{"formula": "triclinic MnC₁₀O₂N₈H₈", "sg": "P1̄", "xc": "r2SCAN+rVV10", "elastic stiffness C45 [GPa]": -1.2, "elastic stiffness C46 [GPa]": -0.2, "elastic stiffness C56 [GPa]": -0.5}